DFT results

Calculations on Ca4AsP2 (space group I-42d) with r²SCAN yield a ρλ product along the least favorable axis of 31.1 ×10⁻¹⁶ Ω m².
Calculations on Ti<sub>2</sub>TaW<sub>6</sub> (space group C2/m) with r²SCAN yield a ρλ product along the least favorable axis of 11.4 ×10⁻¹⁶ Ω m².